GGA-PBE run on orthorhombic GeS4SbSc in Cmme, #67 finished: unit cell volume = 622.2 Å³, number of atoms in the cell = 28
HSE run on cubic MgMo5Se8 in F-43m, #216 finished: volume of the unit cell = 1189 Å³, number of atoms in the cell = 56, volume per atom = 21.23 Å³
r²SCAN+rVV10 run on trigonal As2Rb2Se6Sn in P-3, #147 finished: unit cell volume (Z = 1) = 332.9 Å³, volume per atom = 30.26 Å³
SOGGA run on orthorhombic Pd8Zr in Immm, #71 finished: cell volume = 267.5 Å³, number of formula units Z = 2
PET-OMat-S (machine-learned potential) run on orthorhombic IrPtVW in Pmmm, #47 finished: unit cell volume (Z = 1) = 58.73 Å³, volume per atom = 14.68 Å³
r²SCAN run on rhombohedral Co2Fe5 in R-3m, #166 finished: volume of the conventional unit cell (hexagonal axes) = 241.5 Å³, number of formula units Z = 3, volume per atom = 11.50 Å³
r²SCAN+U run on rhombohedral F8K3Na3Ni in R-3m, #166 finished: unit cell volume (hexagonal axes, Z = 3) = 695.2 Å³
r²SCAN run on Ga2Hf5N3 in R-3m finished: unit-cell volume (hexagonal axes) = 438.0 Å³, number of atoms in the cell = 30, volume per atom = 14.60 Å³